Computed values

La2PdPt4Zn3 in P-4m2 by r²SCAN -> density of states at the Fermi level 0.42 per eV per atom
Cu2AgGa2 in Cmmm by r²SCAN -> density of states at the Fermi level 0.25 per eV per atom
Ta2NbMoS8 in Pmm2 by r2SCAN+rVV10 -> density of states at the Fermi level 0.22 per eV per atom
Ca3MgAu6Ge4 in Imm2 by r²SCAN -> density of states at the Fermi level 0.22 per eV per atom